Simulation summary

r2SCAN meta-GGA predicts that Pd8AgAs2 in Cm, No. 8 has an electrons per atom (filled shells, Pd 4d) of 9.3, a band centre from the Fermi level (filled shells, Pd 4d) of -2.73 eV, an electrons per atom (filled shells, Ag 4d) of 9.8, a band centre from the Fermi level (filled shells, Ag 4d) of -4.10 eV, an electrons per atom (filled shells, As 4s) of 1.6 and a band centre from the Fermi level (filled shells, As 4s) of -12.07 eV.
r2SCAN meta-GGA predicts that thulium disilicate (Tm2Si2O7) in P-1, No. 2 has an electrons per atom (filled shells, Tm 5d) of 1.1, a band centre from the valence band top (filled shells, Tm 5d) of -3.30 eV, an electrons per atom (filled shells, Si 3p) of 0.9, a band centre from the valence band top (filled shells, Si 3p) of -4.41 eV, an electrons per atom (filled shells, O 2p) of 5.1 and a band centre from the valence band top (filled shells, O 2p) of -2.76 eV.
r2SCAN meta-GGA predicts that La2Pt4AgGe3 in P-4m2, No. 115 has an electrons per atom (filled shells, Ag 4d) of 9.8, a band centre from the Fermi level (filled shells, Ag 4d) of -5.05 eV, an electrons per atom (filled shells, Ge 4s) of 1.4, a band centre from the Fermi level (filled shells, Ge 4s) of -9.15 eV, an electrons per atom (filled shells, Ge 4p) of 2.9 and a band centre from the Fermi level (filled shells, Ge 4p) of -3.68 eV.
r2SCAN+rVV10 predicts that Cs3Sc3NpS8 in R-3m, No. 166 has an electrons per atom (filled shells, Cs 5p) of 6.0, a band centre from the valence band top (filled shells, Cs 5p) of -8.67 eV, an electrons per atom (filled shells, Sc 3d) of 1.6, an electrons per atom (filled shells, Np 6d) of 2.4, an electrons per atom (filled shells, Np 5f) of 3.9 and a band centre from the valence band top (filled shells, Np 5f) of -0.80 eV.
r2SCAN+U+rVV10 predicts that NaTi2Cl7 in P21/m, No. 11 has an electrons per atom (filled shells, Ti 3d) of 2.4, a band centre from the valence band top (filled shells, Ti 3d) of -2.41 eV, an electrons per atom (filled shells, Cl 3p) of 5.5 and a band centre from the valence band top (filled shells, Cl 3p) of -3.04 eV.
r2SCAN meta-GGA gives Ba5SrCa2 in Pmc21 an electrons per atom (filled shells, Ba 5p) of 6.0 and a band centre from the Fermi level (filled shells, Ba 5p) of -14.60 eV.
r2SCAN+U predicts that Ba2LaUO6 in I4/m, No. 87 has an electrons per atom (filled shells, U 6d) of 1.6, a band centre from the valence band top (filled shells, U 6d) of -3.83 eV, an electrons per atom (filled shells, U 5f) of 2.6, a band centre from the valence band top (filled shells, U 5f) of -1.57 eV, an electrons per atom (filled shells, O 2p) of 4.8 and a band centre from the valence band top (filled shells, O 2p) of -2.81 eV.
r2SCAN meta-GGA predicts that Sr2BiNbO6 in P4mm, No. 99 has an electrons per atom (filled shells, O 2p) of 5.1 and a band centre from the valence band top (filled shells, O 2p) of -3.62 eV.
r2SCAN meta-GGA predicts that Nb3V3Ir2 in Pmm2, No. 25 has an electrons per atom (filled shells, Nb 4d) of 4.3, a band centre from the Fermi level (filled shells, Nb 4d) of -2.64 eV, an electrons per atom (filled shells, V 3d) of 3.9, a band centre from the Fermi level (filled shells, V 3d) of -1.78 eV, an electrons per atom (filled shells, Ir 5d) of 7.8 and a band centre from the Fermi level (filled shells, Ir 5d) of -3.77 eV.
r2SCAN meta-GGA gives Ba4Zn4N in I4/mmm an electrons per atom (filled shells, Ba 5p) of 6.0, a band centre from the Fermi level (filled shells, Ba 5p) of -13.91 eV, an electrons per atom (filled shells, Zn 3d) of 10, a band centre from the Fermi level (filled shells, Zn 3d) of -7.17 eV, an electrons per atom (filled shells, N 2p) of 4.9 and a band centre from the Fermi level (filled shells, N 2p) of -2.54 eV.
r2SCAN meta-GGA predicts that SrAgF4 in C2/m, No. 12 has an electrons per atom (filled shells, Ag 4d) of 9.3, a band centre from the valence band top (filled shells, Ag 4d) of -2.35 eV, an electrons per atom (filled shells, F 2p) of 5.7 and a band centre from the valence band top (filled shells, F 2p) of -2.82 eV.
r2SCAN meta-GGA gives Ca5In2As in I4/mcm, No. 140 an electrons per atom (filled shells, As 4p) of 4.8 and a band centre from the Fermi level (filled shells, As 4p) of -2.21 eV.
r2SCAN meta-GGA predicts that LaPd2H3 in Cc, No. 9 has an electrons per atom (filled shells, La 5d) of 1.8, a band centre from the valence band top (filled shells, La 5d) of -2.66 eV, an electrons per atom (filled shells, La 4f) of 0.2, a band centre from the valence band top (filled shells, La 4f) of -2.03 eV, an electrons per atom (filled shells, Pd 4d) of 9.3 and a band centre from the valence band top (filled shells, Pd 4d) of -2.85 eV.
r2SCAN meta-GGA predicts that Ti3Bi in Cmcm, No. 63 has an electrons per atom (filled shells, Ti 3d) of 3.0, a band centre from the Fermi level (filled shells, Ti 3d) of -1.36 eV, an electrons per atom (filled shells, Bi 6s) of 1.6, a band centre from the Fermi level (filled shells, Bi 6s) of -12.15 eV, an electrons per atom (filled shells, Bi 6p) of 3.8 and a band centre from the Fermi level (filled shells, Bi 6p) of -4.01 eV.
r2SCAN+rVV10 predicts that CsTl2HgBr6 in Cm, No. 8 has an electrons per atom (filled shells, Cs 5p) of 6.0, a band centre from the Fermi level (filled shells, Cs 5p) of -7.80 eV, an electrons per atom (filled shells, Tl 6s) of 1.8, a band centre from the Fermi level (filled shells, Tl 6s) of -4.37 eV, an electrons per atom (filled shells, Tl 6p) of 1.1 and an electrons per atom (filled shells, Hg 5d) of 10.
r2SCAN meta-GGA gives Ag2GaSbS4 in Pmn21 an electrons per atom (filled shells, Ag 4d) of 9.8, a band centre from the valence band top (filled shells, Ag 4d) of -2.89 eV, an electrons per atom (filled shells, Ga 4s) of 1.0, a band centre from the valence band top (filled shells, Ga 4s) of -8.11 eV, an electrons per atom (filled shells, Ga 4p) of 1.7 and an electrons per atom (filled shells, Sb 5s) of 1.8.
r2SCAN meta-GGA gives SnSi2S6 in C2/c, No. 15 an electrons per atom (filled shells, Sn 5s) of 1.2, a band centre from the valence band top (filled shells, Sn 5s) of -8.20 eV, an electrons per atom (filled shells, Sn 5p) of 1.9, an electrons per atom (filled shells, Si 3p) of 2.2, an electrons per atom (filled shells, S 3p) of 4.6 and a band centre from the valence band top (filled shells, S 3p) of -2.37 eV.
r2SCAN meta-GGA predicts that Sr3Ca7Ag4 in C2/m, No. 12 has an electrons per atom (filled shells, Ag 4d) of 9.9 and a band centre from the Fermi level (filled shells, Ag 4d) of -5.00 eV.
r2SCAN meta-GGA predicts that Ti2PtGa in P4/mmm has an electrons per atom (filled shells, Ga 4p) of 2.6 and a band centre from the Fermi level (filled shells, Ga 4p) of -3.27 eV.
r2SCAN+rVV10 predicts that C12H11NO2S in P-1, No. 2 has an electrons per atom (filled shells, C 2p) of 2.7, a band centre from the valence band top (filled shells, C 2p) of -5.54 eV, an electrons per atom (filled shells, H 1s) of 0.6, a band centre from the valence band top (filled shells, H 1s) of -5.93 eV, an electrons per atom (filled shells, O 2p) of 4.1 and a band centre from the valence band top (filled shells, O 2p) of -5.27 eV.
r2SCAN meta-GGA predicts that Sr2NiCuSn4 in Amm2, No. 38 has an electrons per atom (filled shells, Sn 5p) of 3.2 and a band centre from the Fermi level (filled shells, Sn 5p) of -2.56 eV.
r2SCAN meta-GGA gives La2Ni4AuP3 in P-4m2, No. 115 an electrons per atom (filled shells, La 5d) of 2.3, a band centre from the Fermi level (filled shells, La 5d) of -3.21 eV, an electrons per atom (filled shells, La 4f) of 0.2, a band centre from the Fermi level (filled shells, La 4f) of -2.16 eV, an electrons per atom (filled shells, Ni 3d) of 8.9 and a band centre from the Fermi level (filled shells, Ni 3d) of -1.91 eV.
r2SCAN meta-GGA predicts that Pd6PtBi in P4/mmm, No. 123 has an electrons per atom (filled shells, Pd 4d) of 9.3, a band centre from the Fermi level (filled shells, Pd 4d) of -2.51 eV, an electrons per atom (filled shells, Pt 5d) of 9.0, a band centre from the Fermi level (filled shells, Pt 5d) of -2.49 eV, an electrons per atom (filled shells, Bi 6s) of 1.7 and a band centre from the Fermi level (filled shells, Bi 6s) of -11.46 eV.
r2SCAN meta-GGA predicts that V2Te3 in R-3c, No. 167 has an electrons per atom (filled shells, V 3d) of 3.9, a band centre from the Fermi level (filled shells, V 3d) of -1.58 eV, an electrons per atom (filled shells, Te 5s) of 1.8, a band centre from the Fermi level (filled shells, Te 5s) of -11.30 eV, an electrons per atom (filled shells, Te 5p) of 4.5 and a band centre from the Fermi level (filled shells, Te 5p) of -2.95 eV.